monoclinic Cs2N2Br in C2/m by r²SCAN+rVV10 => unit cell volume 338.4 Å³, number of formula units Z 2
orthorhombic Sc3Hf2TaPt6 in Cmmm by hybrid DFT (HSE06) => unit-cell volume 431.3 Å³, number of formula units Z 2